DFT results

1. CuAg3Au4O8 in Pm, no. 6: rev-vdW-DF2 unit cell volume 231.1 Å³, number of formula units Z 1
2. InGa2As3 in Cmc21, no. 36: PBEsol cell volume V 584.8 Å³, number of atoms in the cell 24
3. Co3Ag2Cu2 in I4mm: MACE-MPA-0 (machine-learned potential) unit-cell volume 187.4 Å³, number of formula units Z 2
4. BaZnMgTe3 in Cmcm: r²SCAN unit cell volume (24 atoms) 750.6 Å³
5. Y2Pt2O7 in Fd-3m: LDA volume of the conventional unit cell 1016 Å³, number of atoms in the cell 88
6. ZrSnTe in P4/nmm, no. 129: r2SCAN+rVV10 cell volume (Z = 2) 145.5 Å³
7. CaBi in P4/mmm, no. 123: r2SCAN+rVV10 unit cell volume 60.34 Å³, number of atoms in the cell 2
8. β-GaN: vdW-DF-cx conventional cell volume (8 atoms) 91.92 Å³, volume per atom 11.49 Å³
9. ZnTiO3 in Pna21: PET-OMat-S+D3(BJ) (machine-learned potential) unit cell volume (Z = 4) 202.5 Å³, volume per atom 10.13 Å³
10. MnF3 in C2/c, no. 15: r2SCAN+U cell volume 202.4 Å³, number of formula units Z 4
11. Ba2SeTe in R-3m: PET-OMAD-S (machine-learned potential) unit cell volume (hexagonal axes, 12 atoms) 461.2 Å³
12. Na3WN3 in Cc, no. 9: r²SCAN unit cell volume (56 atoms) 850.6 Å³
13. Cd2SeS in P-4m2: PBEsol unit cell volume 105.9 Å³, number of formula units Z 1, volume per atom 26.47 Å³
14. TiMoSi4 in C2/m, no. 12: r²SCAN unit cell volume 164.3 Å³, number of atoms in the cell 12
15. GaAlO3 in R-3, no. 148: PBE unit cell volume (hexagonal axes) 282.8 Å³, number of atoms in the cell 30
16. marcasite RuP2: r2SCANh unit cell volume (6 atoms) 86.52 Å³, volume per atom 14.42 Å³
17. rock-salt PbSe in Fm-3m, no. 225: RPBE volume of the conventional unit cell 248.5 Å³, number of atoms in the cell 8
18. SrFeSi2O6 in I4/m, no. 87: r2SCAN+U unit cell volume 546.8 Å³, number of formula units Z 4, volume per atom 13.67 Å³
19. Au2TiAl in Fm-3m, no. 225: r2SCAN+rVV10 cell volume V 261.0 Å³, number of formula units Z 4, volume per atom 16.31 Å³
20. Mg3Sc4Cu in P4/mmm, no. 123: MACE-MPA-0 (machine-learned potential) cell volume 176.1 Å³, number of formula units Z 1
21. Mg2ZnO3 in Immm, no. 71: r2SCAN+rVV10 cell volume V (Z = 2) 112.4 Å³
22. V2Cr4Ga3N3 in Cmcm, no. 63: r²SCAN unit cell volume 559.7 Å³, number of formula units Z 4
23. Sr2Cu(AsO4)2 in C2/m, no. 12: PBEsol unit cell volume 396.5 Å³, number of formula units Z 2, volume per atom 15.25 Å³
24. Y4SbO4Cl in C2/m, no. 12: PBE unit-cell volume (Z = 2) 381.5 Å³
25. CrSi2-type HfSn2: HSE06 volume of the conventional unit cell 199.9 Å³, number of formula units Z 3
26. ordered Sc0.75Al0.25N in I4/mmm, no. 139: r²SCAN unit cell volume (16 atoms) 171.3 Å³
27. Ag2NiAu in P4/mmm: PET-OMAD-S (machine-learned potential) volume of the unit cell (4 atoms) 60.33 Å³
28. BaAu3Ge in I4mm, no. 107: PET-MAD-S 1.6 (machine-learned potential) volume of the conventional unit cell (10 atoms) 235.0 Å³, volume per atom 23.50 Å³
29. D019 WIr3: r2SCAN+rVV10 volume of the unit cell (8 atoms) 114.6 Å³
30. Be2Hg2ZnS5 in I-4m2, no. 119: PBEsol volume of the unit cell (20 atoms) 383.0 Å³, volume per atom 19.15 Å³
31. Ti2WAl3 in P-3m1, no. 164: mBEEF unit cell volume 92.50 Å³, number of formula units Z 1
32. CoNi2Si in Fm-3m, no. 225: r²SCAN (remark: doubtful) unit cell volume 170.5 Å³, number of formula units Z 4